Computed values

According to r2SCAN meta-GGA, Ga4AlAsSb4 [No. 44] has a unit cell volume of 554.7 Å³ and a number of atoms in the cell of 20.